Computed values

Within DFT (r2SCAN), MgRhCuIn [F-43m] (remark: metallic, and in good metals electrons carry most of the heat) is found to have a B/G of 3.36, a P-wave velocity VP of 4.60 km s⁻¹, a speed of sound (transverse waves) of 2.12 km s⁻¹, an average acoustic velocity of 2.39 km s⁻¹, a Debye temp. of 285 K and a κL,min of 0.79 W/mK.
intermetallic Sr5Au2Bi5 [C2/m, monoclinic] was studied in r2SCAN+rVV10 (remark: metallic, and in good metals electrons carry most of the heat), where its B/G equals 2.33, its P-wave velocity VP equals 2.81 km s⁻¹, its speed of sound (transverse waves) equals 1.47 km s⁻¹, its average acoustic velocity equals 1.64 km s⁻¹, its Debye temp. equals 153 K and its κL,min equals 0.31 W/mK.
Cu3SnS4 [P-43m] was studied in DFT (r2SCAN) (remark: metallic, and in good metals electrons carry most of the heat), where its B/G equals 2.75, its P-wave velocity VP equals 5.04 km s⁻¹, its speed of sound (transverse waves) equals 2.50 km s⁻¹, its average acoustic velocity equals 2.80 km s⁻¹, its Debye temp. equals 311 K and its κL,min equals 0.78 W/mK.
Within DFT (r2SCAN), Ba2H3Br [P-3m1, trigonal] is found to have a B/G of 1.75, a P-wave velocity VP of 3.51 km s⁻¹, a speed of sound (transverse waves) of 2.00 km s⁻¹, an average acoustic velocity of 2.22 km s⁻¹, a Debye temp. of 237 K and a κL,min of 0.54 W/mK.
intermetallic YSc3Cu4 [P4/mmm, tetragonal] was studied in DFT (r2SCAN) (remark: metallic, and in good metals electrons carry most of the heat), where its B/G equals 2.33, its P-wave velocity VP equals 5.03 km s⁻¹, its speed of sound (transverse waves) equals 2.63 km s⁻¹, its average acoustic velocity equals 2.94 km s⁻¹, its Debye temp. equals 335 K and its κL,min equals 0.84 W/mK.
Within DFT (r2SCAN), Hf2PtAu [P21/m] (remark: metallic, and in good metals electrons carry most of the heat) is found to have a B/G of 3.29, a P-wave velocity VP of 3.88 km s⁻¹, a speed of sound (transverse waves) of 1.80 km s⁻¹, an average acoustic velocity of 2.03 km s⁻¹, a Debye temp. of 225 K and a κL,min of 0.58 W/mK.
Zn2As2O7 (zinc pyroarsenate) [C2/m, monoclinic] was studied in DFT (r2SCAN), where its B/G equals 5.26, its P-wave velocity VP equals 5.55 km s⁻¹, its speed of sound (transverse waves) equals 2.16 km s⁻¹, its average acoustic velocity equals 2.45 km s⁻¹, its Debye temp. equals 320 K and its κL,min equals 1.1 W/mK.
intermetallic Hf5Fe4Pd [P4/mmm, tetragonal] was studied in DFT (r2SCAN) (remark: metallic, and in good metals electrons carry most of the heat), where its B/G equals 2.25, its P-wave velocity VP equals 4.40 km s⁻¹, its speed of sound (transverse waves) equals 2.32 km s⁻¹, its average acoustic velocity equals 2.60 km s⁻¹, its Debye temp. equals 306 K and its κL,min equals 0.79 W/mK.
Within DFT (r2SCAN), the niobium chromium phosphide NbCrP [P-62m, hexagonal] (remark: metallic, and in good metals electrons carry most of the heat) is found to have a B/G of 1.61, a P-wave velocity VP of 7.04 km s⁻¹, a speed of sound (transverse waves) of 4.11 km s⁻¹, an average acoustic velocity of 4.55 km s⁻¹, a Debye temp. of 567 K and a κL,min of 1.5 W/mK.
LuPtAl [Pnma] was studied in DFT (r2SCAN) (remark: metallic, and in good metals electrons carry most of the heat), where its B/G equals 2.98, its P-wave velocity VP equals 4.01 km s⁻¹, its speed of sound (transverse waves) equals 1.93 km s⁻¹, its average acoustic velocity equals 2.17 km s⁻¹, its Debye temp. equals 243 K and its κL,min equals 0.62 W/mK.
intermetallic MgNi3 [R-3m, rhombohedral] was studied in DFT (r2SCAN) (remark: metallic, and in good metals electrons carry most of the heat), where its B/G equals 2.13, its P-wave velocity VP equals 5.99 km s⁻¹, its speed of sound (transverse waves) equals 3.22 km s⁻¹, its average acoustic velocity equals 3.60 km s⁻¹, its Debye temp. equals 461 K and its κL,min equals 1.3 W/mK.
Within DFT (r2SCAN), Zr3Ti2Ni3 [P63/mcm] (remark: metallic, and in good metals electrons carry most of the heat) is found to have a B/G of 3.07, a P-wave velocity VP of 5.32 km s⁻¹, a speed of sound (transverse waves) of 2.54 km s⁻¹, an average acoustic velocity of 2.85 km s⁻¹, a Debye temp. of 333 K and a κL,min of 0.89 W/mK.